the strained Ru/Co3/Cu1/Ag1 heterostructure (ε = +0.5%) was studied in PBEsol, where its strain energy of the magnetic and capping layers equals 2.24 J m⁻².